DFT results

hcp Cd / PET-OMAD-S (machine-learned potential) / unit cell volume 41.93 Å³ / number of atoms in the cell 2 / volume per atom 20.96 Å³
YScCdAg in F-43m / PET-OMat-S (machine-learned potential) / unit-cell volume (16 atoms) 373.2 Å³
Sr4BaS5 in I4/mmm / GGA-PBEsol / volume of the conventional unit cell 554.5 Å³ / number of formula units Z 2
PtCu$_{3}$ in Pm-3m / MACE-MPA-0 (machine-learned potential) / conventional cell volume (4 atoms) 51.92 Å³
EuSrSeTe in R3m / MACE-MPA-0 (machine-learned potential) / volume of the unit cell (hexagonal axes) 397.7 Å³ / number of formula units Z 3
Ti$_{4}$RhCo in P4/mmm / r²SCAN / unit cell volume (Z = 1) 88.94 Å³
Sn$_{2}$SrCaTi$_{4}$O$_{12}$ in I4/mmm / DFT-LDA / volume of the conventional unit cell 457.4 Å³ / number of formula units Z 2
As2TeSe2 in R3m / r2SCAN+rVV10 / unit cell volume (hexagonal axes) 371.1 Å³ / number of formula units Z 3 / volume per atom 24.74 Å³
YMg$_{3}$AsP$_{2}$ in P3m1 / r2SCAN+rVV10 / unit cell volume (Z = 9) 1310 Å³ / volume per atom 20.80 Å³
Co$_{3}$Al in Fm-3m / r²SCAN / volume of the unit cell 181.1 Å³ / number of formula units Z 4
GeScBiTe$_{4}$ in Cmme / PET-OMat-S (machine-learned potential) / volume of the unit cell 897.8 Å³ / number of formula units Z 4
FeZn$_{3}$O$_{4}$ in Pmn2$_{1}$ / PBE+U / conventional cell volume 201.9 Å³ / number of atoms in the cell 16
ordered AlP$_{0.5}$As$_{0.5}$ in P3m1 / GGA-PBE / cell volume V 88.83 Å³ / number of atoms in the cell 4
GaAl3O6 in Pc / r²SCAN / unit cell volume 175.6 Å³ / number of atoms in the cell 20
Hf$_{2}$TiSnS$_{8}$ in C2/m / optB88-vdW / volume of the unit cell 529.9 Å³ / number of atoms in the cell 24
Cu$_{3}$BS$_{3}$ in P6$_{3}$ / HSE / unit cell volume 228.6 Å³ / number of atoms in the cell 14 / volume per atom 16.33 Å³